Computed values

Within r²SCAN+U, LiCoInF₆ (#102) is found to have a CBM effective mass of 0.60 m_0.
Within DD-RSH-CAM, O vacancy in LaY3O6 (C2) (site 4c at 0.11 0.4 0.7) (remark: further charges may be stable) is found to have a (2+/+) double donor level above the valence band of 3.97 eV, a (2+/+) double donor level below the conduction band of 2.59 eV, a (+/0) donor level above the valence band of 5.06 eV and a (+/0) donor level below the conduction band of 1.50 eV.